Calculated properties

| Formula | Space group | Theory | Result |
|---|---|---|---|
| Al3 Ga1 P6 Sc2 | P31m | r2SCAN meta-GGA | cell volume V 268.1 Å³; number of formula units Z 1 |
| ordered Zn0.75Cd0.25Se0.5S0.5 | Pm | PET-OMat-S (machine-learned potential) | volume of the conventional unit cell (8 atoms) 186.6 Å³ |
| A15 V3Ge | Pm-3n | PET-OMat-S (machine-learned potential) | unit cell volume 108.1 Å³; number of formula units Z 2; volume per atom 13.51 Å³ |
| P4 S1 Sc6 Se1 | C2 | r2SCAN meta-GGA | unit-cell volume 453.8 Å³; number of formula units Z 2 |
| K1 Ni4 Se2 Te2 | I4/mmm | r2SCAN meta-GGA | unit cell volume 372.8 Å³; number of formula units Z 2; volume per atom 20.71 Å³ |
| KLi2As | R-3m | DFT (PBEsol) | volume of the conventional unit cell (hexagonal axes, 12 atoms) 278.8 Å³; volume per atom 23.24 Å³ |
| ZrTi3Nb3 | P21/m | MACE-MPA-0 (machine-learned potential) | unit cell volume 258.9 Å³; number of formula units Z 2; volume per atom 18.50 Å³ |
| Ca2 Ir1 O6 Pb1 | P21 | r2SCAN meta-GGA | unit cell volume 265.8 Å³; number of formula units Z 2; volume per atom 13.29 Å³ |